Calculated properties

Calculations on amorphous WN (atomic ratio W:N = 62:38) with r2SCAN (remark: a learned potential made the glass; this method failed its lab check) yield a total thermal conductivity (300 K) of 3.67 W m⁻¹ K⁻¹, a charge-carrier thermal conductivity at 300 K of 3.12 W m⁻¹ K⁻¹ and a κ_L(300 K) of 0.55 W m⁻¹ K⁻¹.

Calculations on amorphous TiWB (atomic ratio Ti:W:B = 64:6:30) with r2SCAN (remark: a learned potential made the glass; this method failed its lab check) yield a total thermal conductivity (300 K) of 4.25 W m⁻¹ K⁻¹, a charge-carrier thermal conductivity at 300 K of 3.52 W m⁻¹ K⁻¹ and a κ_L(300 K) of 0.73 W m⁻¹ K⁻¹.

With r2SCAN, we obtain for amorphous NiTaB (atomic ratio Ni:Ta:B = 50:12:38) (remark: a learned potential made the glass; this method failed its lab check) a total thermal conductivity (300 K) of 4.70 W m⁻¹ K⁻¹, a charge-carrier thermal conductivity at 300 K of 4.08 W m⁻¹ K⁻¹ and a κ_L(300 K) of 0.62 W m⁻¹ K⁻¹.

Calculations on amorphous TiCaWSi (atomic ratio Ti:Ca:W:Si = 58:24:6:12) with r2SCAN (remark: a learned potential made the glass; the alloy has partly unmixed; this method failed its lab check) yield a total thermal conductivity (300 K) of 3.56 W m⁻¹ K⁻¹, a charge-carrier thermal conductivity at 300 K of 3.03 W m⁻¹ K⁻¹ and a κ_L(300 K) of 0.52 W m⁻¹ K⁻¹.

Calculations on amorphous W4N with r2SCAN (remark: a learned potential made the glass; this method failed its lab check) yield a total thermal conductivity (300 K) of 4.83 W m⁻¹ K⁻¹, a charge-carrier thermal conductivity at 300 K of 4.25 W m⁻¹ K⁻¹ and a κ_L(300 K) of 0.59 W m⁻¹ K⁻¹.